Computed values

PBEsol+DMFT at 600 K, paramagnetic predicts that V2WO6 in P42/mnm has a largest instantaneous local moment along one axis by DMFT of 2.15 μB, a paramagnet's largest lasting local moment along one axis by DMFT of 1.90 μB and a gap of the paramagnet by DMFT of 0.7 eV.

r²SCAN+DMFT at 600 K, paramagnetic predicts that V2B2O5 in Pna2_1 has a largest instantaneous local moment along one axis by DMFT of 2.98 μB, a paramagnet's largest lasting local moment along one axis by DMFT of 2.91 μB and a gap of the paramagnet by DMFT of 3.0 eV.